First-principles data

At the LDA level, PdAgPt4Ge2 in Cm, no. 8 (remark: doubtful: it includes the strain energy of another functional's geometry) shows a formation enthalpy of -0.3 eV per atom.

At the r²SCAN level, V2Te2O9 in Fdd2, no. 43 shows a maximum longitudinal piezoelectric stress coefficient of 1.79 C/m², a largest longitudinal piezoelectric charge coefficient of 20.2 pC/N, a highest shear-mode piezoelectric charge coefficient of 20.1 pC/N, an absolute value of the hydrostatic piezoelectric modulus d_h of 20.4 pC/N, a max. longitudinal piezo voltage constant g of 114 mV m/N and a largest squared electromechanical coupling coefficient for thickness vibration of 20.1 %.